HSE06+D3(BJ) predicts that IO2F [Cc] (remark: doubtful: it relaxed to a cell whose proportions differ from the given one's by over 8%) has a cell volume V (16 atoms) of 249.9 Å³ and a volume per atom of 15.62 Å³.